DFT (r2SCAN) gives Pb2Si (space group Fm-3m) a unit cell volume (Z = 4) of 355.6 Å³.
optB88-vdW gives In2PtAg (space group P4/mmm, tetragonal) a unit cell volume (4 atoms) of 78.26 Å³ and a volume per atom of 19.57 Å³.
r²SCAN+rVV10 predicts that CuAl2 (space group Cmce) has a unit cell volume (24 atoms) of 365.0 Å³.
EAM (force field) gives Co2PdNi6 (space group C2/m, monoclinic) a unit cell volume of 206.1 Å³ and a number of formula units Z of 2.
OFR2 gives HfTi5C4 (space group P3m1, trigonal) a unit cell volume (10 atoms) of 126.6 Å³.
HSE06+D3 gives B6P (space group R-3m) a unit cell volume (hexagonal axes, 42 atoms) of 355.7 Å³.
DFT (r2SCAN) predicts that CdRh2In (space group Fm-3m, cubic) has a unit cell volume (Z = 4) of 260.5 Å³.
DFT-PBEsol predicts that Pt3CuGe6 (space group R-3m, rhombohedral) has a unit cell volume (hexagonal axes) of 520.5 Å³ and a number of formula units Z of 3.
SevenNet-0 (machine-learned potential) gives Ta6CN2 (space group P-31m, trigonal) a unit cell volume of 123.7 Å³ and a number of atoms in the cell of 9.
Stillinger-Weber (force field) gives Zn2STe (space group P-4m2) a unit cell volume of 96.91 Å³ and a number of atoms in the cell of 4.
DFT-PBEsol predicts that SrCuSn (space group P6_3/mmc, hexagonal) has a unit cell volume (6 atoms) of 157.8 Å³.
PET-OMat-S+D3(BJ) (machine-learned potential) predicts that Al3P2As (space group P-4m2, tetragonal) has a unit cell volume of 252.7 Å³ and a number of atoms in the cell of 12.
DFT (r2SCAN) gives LaAu2ZnGe (space group I-4m2, tetragonal) a unit cell volume (Z = 2) of 209.8 Å³ and a volume per atom of 20.98 Å³.
r²SCAN+rVV10 predicts that Ti2PTe2 (space group R-3m, rhombohedral) has a unit cell volume (hexagonal axes, Z = 3) of 331.8 Å³.
DFT (r2SCAN) gives BaBi3O4SeI (space group Pm, monoclinic) a unit cell volume of 452.0 Å³ and a number of atoms in the cell of 20.
MACE-MPA-0 (machine-learned potential) predicts that CsTiSSe (space group Pmm2) has a unit cell volume of 138.6 Å³ and a number of formula units Z of 1.
r²SCAN+U predicts that Pt2CrO6 (space group Pm, monoclinic) has a unit cell volume of 186.7 Å³, a number of atoms in the cell of 18 and a volume per atom of 10.37 Å³.
MACE-MPA-0 (machine-learned potential) gives ilmenite-type MgSnO3 (space group R-3, rhombohedral) a unit cell volume (hexagonal axes, 30 atoms) of 351.0 Å³.
DFT (LDA) gives WMo2Se2Te4 (space group P3m1, trigonal) a unit cell volume of 207.8 Å³ and a number of atoms in the cell of 9.
AM05 gives Zn3As2 (space group Pn-3m, cubic) a unit cell volume of 199.7 Å³ and a number of atoms in the cell of 10.
r²SCAN+rVV10 predicts that SrHgO2 (space group R-3m, rhombohedral) has a unit cell volume (hexagonal axes, 12 atoms) of 238.3 Å³ and a volume per atom of 19.86 Å³.
DFT (r2SCAN) predicts that Zr3Zn2Sn (space group P4/mmm, tetragonal) has a unit cell volume (6 atoms) of 117.8 Å³.
DFT (r2SCAN) predicts that CsGeI2Br (space group Pmmm, orthorhombic) has a unit cell volume of 197.0 Å³ and a number of atoms in the cell of 5.
hybrid DFT (HSE06) predicts that Mo2Mn3Co (space group R-3m, rhombohedral) has a unit cell volume (hexagonal axes, 18 atoms) of 212.2 Å³.